Cs4CI3 (R-3m), (12-32) surface
functional: r2SCAN
surface energy: 0.14 J/m²

(111) CaLaGa₃S₇ surface (Cmm2)
functional: r²SCAN+rVV10
surface energy: 0.71 J/m²

(111) LiBa₄CaSi₈B₄O₂₈ surface (Fmm2)
functional: PBEsol
surface energy: 0.88 J/m²

(100) Co₄NiIr₅ surface (P2/c)
functional: r2SCAN
surface energy: 2.17 J/m²

(0001) Ni₃InGa₂ surface (P6/mmm), NSP calculation
functional: r2SCAN
surface energy: 1.15 J/m²

(011̄5) Zr₄CN₃ surface (R3̄m)
functional: r2SCAN
surface energy: 1.95 J/m²

(100) BaSn(AsO₄)₂ surface (C2/m), top layer O, then O
functional: r2SCAN
surface energy: 0.89 J/m²

(221) Mn₃Ga surface (Pm3̄m)
functional: r2SCAN
surface energy: 1.56 J/m²

(100) Ta₄N₅ surface (I4/m)
functional: PBEsol
surface energy: 2.00 J/m²

(001) Sr₃CuPtO₆ surface (C2/c), top layer half a plane of O, then half a plane of Pt, O, half a plane of O and Sr
functional: r2SCAN
surface energy: 1.46 J/m²

Al3SiS6 (P-6), (10-12) surface
functional: r2SCAN
surface energy: 0.31 J/m²

(201) La₂Pd₂Al surface (C2/c)
functional: r2SCAN
surface energy: 1.04 J/m²

C40 TaSi2 (P6422), (11-22) surface
functional: r2SCAN
surface energy: 2.29 J/m²

(203) CoBe₃O surface (P4̄m2), NSP calculation
functional: PBEsol
remark: perhaps lowered by a distortion
surface energy: 2.39 J/m²

(101) Sc₂NiAl₄Si₂ surface (I4/mmm), slab thickness = 7.8 Å
functional: PBEsol
surface energy: 1.54 J/m²

(331) Li₂MgAg surface (Fm3̄m)
functional: r2SCAN
surface energy: 0.73 J/m²

(010) Sn₃Si₆C surface (Imm2), slab thickness = 5.9 Å
functional: PBEsol
surface energy: 0.99 J/m²

NiCu2Be2 (P4/mmm), (001) surface
functional: r2SCAN
surface energy: 1.79 J/m²

(110) AgMg₈Cd₇Te₁₆ surface (P1)
functional: r2SCAN
surface energy: 0.29 J/m²

(101̄1) MnFeGa surface (P6₃/mmc)
functional: r2SCAN
surface energy: 1.81 J/m²

(112̄0) HgCdTeSe surface (R3m)
functional: r²SCAN+rVV10
surface energy: 0.32 J/m²

(100) Ca₂Ga₂O₅ surface (Pbca)
functional: r2SCAN
surface energy: 1.25 J/m²

(112̄0) Na₆MnTe₄ surface (P6₃mc), top layer Na (out of NaTe), then Te (out of NaTe) and Na
functional: r²SCAN+rVV10
surface energy: 0.36 J/m²

Ho2RuIr3 (P63/mmc), (10-11) surface
functional: r2SCAN
surface energy: 2.16 J/m²